## Al2Fe7 (space group P-3m1, No. 164), +3.6% biaxial (0001) strain at constant perpendicular cell length
r²SCAN+rVV10 results
density of states within about 0.2 eV of the Fermi level: 0.501 states/eV per atom
spin polarisation near the Fermi level: -39.04 %
largest spin moment on one atom: 2.726 μB

## Hf2InTi (space group P4/mmm, No. 123)
mBEEF results
density of states within about 0.2 eV of the Fermi level: 0.947 states/eV per atom
mean Fermi velocity: 3.017 10⁵ m/s

## MoS3Sr (space group Pm-3m, No. 221), at 4.5 GPa
r2SCAN results
density of states within about 0.2 eV of the Fermi level: 0.468 states/eV per atom

## AlCu6Zr (space group P4/mmm, No. 123), in the ZrNi6Al lattice
HSE06 results
density of states within about 0.2 eV of the Fermi level: 0.352 states/eV per atom

## B2Co2MnNi (space group Fmm2, No. 42), shear strain of +2.25% between the [001] and [100] directions
optB86b-vdW results
density of states within about 0.2 eV of the Fermi level: 0.965 states/eV per atom
spin polarisation near the Fermi level: -38.92 %
largest spin moment on one atom: 2.629 μB

## Al3Ir2Rh (space group Cmmm, No. 65), ε_biax = -2% in the (001) plane
r2SCAN results
remark: doubtful: the average over energy may be far from the value at the Fermi level itself, and can even change the other way
density of states within about 0.2 eV of the Fermi level: 0.274 states/eV per atom

## CGa2LaOs2 (space group P4/mmm, No. 123)
r²SCAN+SOC results
density of states within about 0.2 eV of the Fermi level: 0.523 states/eV per atom

## CrRuCo4Al2 (space group R-3m)
PBEsol+SOC results
density of states within about 0.2 eV of the Fermi level: 0.693 states/eV per atom
largest spin moment on one atom: 1.800 μB
largest orbital moment on one atom, in size: 0.055 μB

## Ir2RuW (space group P4/mmm, No. 123), in the WRuNi2 lattice
PBEsol results
density of states within about 0.2 eV of the Fermi level: 0.446 states/eV per atom
mean Fermi velocity: 6.193 10⁵ m/s
Drude plasma energy (mean over directions): 6.660 eV
Drude plasma energy (in the basal plane): 6.524 eV
Drude plasma energy (along c): 6.925 eV
resistivity times mean free path, ρλ (mean over directions): 8.918 10⁻¹⁶ Ω m²

## AlBaCu2S4 (space group I-42m, No. 121)
vdW-DF2 results
density of states within about 0.2 eV of the Fermi level: 0.535 states/eV per atom

## Ti2FeB6 (space group R-3m)
r2SCAN results
density of states within about 0.2 eV of the Fermi level: 0.317 states/eV per atom
spin polarisation near the Fermi level: 48.35 %
largest spin moment on one atom: 3.169 μB

## Zr3TiN2 (space group Amm2)
r2SCAN results
density of states within about 0.2 eV of the Fermi level: 0.467 states/eV per atom
Drude plasma energy (mean over directions): 3.674 eV
resistivity times mean free path, ρλ (mean over directions): 15.53 10⁻¹⁶ Ω m²